Simulation summary

Compound & Space group & Case & Method & Cleavage energy [J m⁻²] \\
\hline
KC$_{2}$N$_{5}$H$_{4}$O$_{6}$ & P1 & atomically thin sheet, 2L & HSE06+D3 & 0.5 \\